DFT results

Q: What does r²SCAN with HSE06 band edges give for a Li dopant on a Zn site (Li_Zn) in kesterite Cu2GeS4Zn in I-4, #82?
A: The (-/0) thermodynamic transition level above the valence band edge is 0.07 eV and the (-/0) thermodynamic transition level below the conduction band edge is 1.83 eV.